Calculated properties

CaAgSi [P-6m2, hexagonal] / r²SCAN / unscreened free-carrier plasma energy ħω_p: 3.28 eV / minimum unscreened plasma energy over polarizations: 0.61 eV / lowest plasmon frequency: 12.96 eV / quasi-static Q_LSPR (−ε1/ε2) at 633 nm: 0.04 / opaque-surface solar absorptance α_sol: 51 %
cubic SnTiO3, starting from the Pm-3m structure / SevenNet-l3i5+D3(BJ) (machine-learned potential) / relative energy E_rel (reference: P4mm structure): 88.35 meV per atom
Cr3Mo3Ge2 [R32] / LDA (remark: doubtful: it includes the strain energy of another functional's geometry) / E_form: -0.1 eV atom⁻¹
Pb6CdSe7 [I4/mmm, tetragonal] / PET-OMat-S (machine-learned potential) / bulk elastic modulus: 41 GPa